DFT results

crystal, symmetry, theory, net magnetization per magnetic atom after relaxation of the spin directions [Bohr magnetons]
FeRuTcO6, C2, r2SCAN+U, 1.67